First-principles data

Calculations on ZrTi2TaN4 [P2/m, No. 10] with DFT (r2SCAN) yield a density of states at the Fermi level of 0.41 per eV per atom.

Calculations on Tm2Mn12P7 [P-6, No. 174] with DFT (r2SCAN) yield a Tm 5d projected DOS at the Fermi level (states/eV per Tm atom) of 0.46, a Mn 3d projected DOS at the Fermi level (states/eV per Mn atom) of 0.71 and a P 3p projected DOS at the Fermi level (states/eV per P atom) of 0.11.

Calculations on Bi2GeTe4 [R-3m, No. 166] with r2SCAN + SOC (remark: The undoped crystal's own electrons and holes change the coefficient by 10 μV/K or more up to 10¹⁹ per cm³ at 300 K, up to 10²⁰ at 600 K and up to 10²⁰ at 900 K, and the second set's often at heavier doping and lower temperature too. Those values hang on the gap, and on giving electrons and holes the same relaxation time. r2SCAN usually makes a gap too narrow. HSE06 gives these bands a gap of 0.07 eV) yield a Seebeck coefficient at zero doping and T = 300 K of 5 uV/K, a Seebeck coefficient at zero doping and T = 600 K of 67 uV/K and a Seebeck coefficient at zero doping and T = 900 K of 64 uV/K.

Calculations on CaRu2GeN [Cmcm, No. 63] with DFT (r2SCAN) yield a formation energy of -0.55 eV per atom.

With r2SCAN+rVV10, we obtain for LiTlPb2Br6 [R3, No. 146] a formation energy relative to the convex hull of 73 meV atom⁻¹, a cohesion energy of 3.02 eV per atom, a density of 5.47 g cm⁻³ and a SOC-corrected formation energy of -1.041 eV per atom.

Calculations on C12H18Cl4N2 [P-1, No. 2] with r2SCAN+rVV10 yield a hole effective mass along the a axis of 2.0 m_e and an effective hole mass at 5 degrees from the direction perpendicular to the a–c plane of 47 m_e.

With r2SCAN+rVV10, we obtain for In2Se2S [C2/m, No. 12] a formation energy of -0.66 eV per atom.

With DFT (r2SCAN), we obtain for the (011) surface of Hf3Ni4Si4 [Immm] (no spin) an E_surf of 2.46 J m⁻².

Calculations on CsAs4N3O6 [P6/mmm, No. 191] (+1.8% shear strain between [1-100] and [11-20]) with GAM (remark: doubtful) yield a directionally averaged hole effective mass (harmonic mean) of 2.924 m_e.

Calculations on C16H14AuI3N2S4 [P2_1/m, No. 11] with r2SCAN+rVV10 yield an electric field gradient (EFG) V_zz at nitrogen nuclei of -6.24 ×10²¹ V/m², an EFG asymmetry parameter η at the N site of 0.10, a magnitude of the N quadrupole coupling constant of 3.08 MHz and a max. NQR freq. (N) of 2.39 MHz.

With r2SCAN+rVV10, we obtain for In20Ge20Te60 glass (remark: a learned potential made the glass) a constant-volume specific heat (harmonic approximation, 100 K) of 0.177 J/g·K, a constant-volume specific heat (harmonic approximation, 150 K) of 0.198 J/g·K, a constant-volume specific heat (harmonic approximation, 200 K) of 0.206 J/g·K, a constant-volume specific heat (harmonic approximation, 250 K) of 0.210 J/g·K, a constant-volume specific heat (harmonic approximation, 300 K) of 0.213 J/g·K and a constant-volume specific heat (harmonic approximation, 400 K) of 0.215 J/g·K.

With DFT (r2SCAN), we obtain for La2NiGa [P2_1/m, No. 11] a real part of the dielectric constant at a wavelength of 633 nm of 1.2 and a dielectric loss factor ε″ at 633 nm wavelength of 22.

Calculations on Ca2Pd3CuAl4 [P-4m2, No. 115] with DFT (r2SCAN) yield a shear modulus of elasticity of 18.1 GPa, a modulus of elasticity in tension of 50.9 GPa, a lateral contraction ratio ν of 0.41, a density of 5.07 g cm⁻³, a K of 90.5 GPa and a universal anisotropy of 0.63.

Calculations on p-type transport in SrAg2S2 [P-3m1, No. 164] with r2SCAN + SOC yield a largest ratio of power factor to scattering time at 300 K of 18 ×10¹⁰ W/(m K² s), a largest ratio of power factor to scattering time at 600 K of 48 ×10¹⁰ W/(m K² s) and a largest ratio of power factor to scattering time at 900 K of 74 ×10¹⁰ W/(m K² s).

Calculations on Cs4Mg3H10 [Cmce] with DFT (r2SCAN) yield a formation energy relative to the convex hull of 0.0 meV atom⁻¹, a cohesion energy of 2.18 eV per atom and a density of 3.24 g cm⁻³.

With HSE06 + SOC, we obtain for p-type transport in Ag9GaS6 [P1, No. 1] a largest ratio of power factor to scattering time at 300 K of 7.3 ×10¹⁰ W/(m K² s), a largest ratio of power factor to scattering time at 600 K of 18 ×10¹⁰ W/(m K² s) and a largest ratio of power factor to scattering time at 900 K of 27 ×10¹⁰ W/(m K² s).